compound	symmetry	system	functional	remark	result
Hf4MnN2	Cmcm	-	DFT (r2SCAN)	-	mean Bader basin volume (Hf) 14.3 Å³; mean Bader basin volume (Mn) 21.3 Å³; mean Bader basin volume (N) 12.3 Å³
NaIrS2	P-3m1	(10-10) surface, 6.3 Å film	SCAN	-	surface ionization energy 5.11 eV
Zr3Ni5	Cmcm	(001) surface	the study of adsorption in HSE06+D4 (starting from r2SCAN's structures)	-	adsorption energy of H by HSE06+D4 -1.06 eV; adsorption energy of OH by HSE06+D4 -2.02 eV; adsorption energy of H less that of OH by HSE06+D4 0.96 eV
Sc5Mg2Pd2Ga	P4/mbm	-	DFT (r2SCAN)	-	unscreened plasma energy of free electrons 2.73 eV; least unscreened plasma energy over polarisations 2.20 eV; lowest plasmon 12.23 eV; plasmonic quality −ε1/ε2 at 633 nm 0.21; sunlight absorbed by an opaque piece 41 %; daylight through a 10 nm film 29 %
orthorhombic Zr6AlC4	Cmcm, orthorhombic	-	DFT (r2SCAN)	-	absorption of a small sphere in water (400 to 700 nm) 13 μm²/μm³; absorption of a small sphere in water (700 to 1350 nm) 6.7 μm²/μm³
tetragonal FeCo2Al3	I4/mmm, tetragonal	-	PET-OMat-S (machine-learned potential)	-	bulk modulus 175 GPa
Fm-3m Ag(111) on Pmc21 ScAlN2(110) [wurtzite (10-10)], fit 4	-	-	r2SCAN+rVV10	this method failed a lab check: work of separation	work of separation 1.36 J/m²
tetragonal Hg4CdTe4Se	I-4, tetragonal	-	hybrid DFT (HSE06)	-	theoretical least direct gap 0.21 eV
CaO2	Pna21	electrons	HSE06 + spin-orbit coupling	-	Seebeck coefficient at 900 K (doping 1e+18 per cm³) -853 μV/K; Seebeck coefficient at 900 K (doping 1e+19 per cm³) -655 μV/K; Seebeck coefficient at 900 K (doping 1e+20 per cm³) -456 μV/K; Seebeck coefficient at 900 K (doping 1e+21 per cm³) -259 μV/K
Co2ZrAl	Fm-3m	(331) surface	DFT (r2SCAN)	-	surface energy 2.44 J/m²
tetragonal CsNaMg2Bi2	P4mm, tetragonal	-	r2SCAN shifted to the HSE06 gap + spin-orbit coupling	-	theoretical onset above band gap 0.28 eV; onset of direct absorption at 10 per μm 1.55 eV; direct absorption at 589 nm 17 per μm; efficiency of an ideal solar cell 0.5 μm thick by direct absorption 0.3 %
monoclinic C7H11NO3S	Cc, monoclinic	-	r2SCAN+rVV10	-	elastic constant (C11) 23.5 GPa; elastic constant (C12) 14.1 GPa; elastic constant (C13) 7.0 GPa; elastic constant (C22) 26.4 GPa; elastic constant (C23) 6.3 GPa; elastic constant (C33) 34.4 GPa